Computed values

Co5PdNi4 (P3m1) was studied in DFT-LDA (remark: another spin order may be lower), where its magnetic moment per formula unit equals 11.40 μB.
Within r2SCAN+rVV10, Pb2Sb3O9Br (P-3) is found to have a magnetic moment per formula unit of 0.00 μB.